DFT results

Crystal, Space group, Functional, Remark, Net moment per formula unit [μB]
monoclinic Dy2 Se6 Tb3, C2/m, r2SCAN+rVV10, 4f moments left out, 0.00
trigonal C3 Mo1 Si1 V1, P3m1, PBEsol+SOC, -, 0.25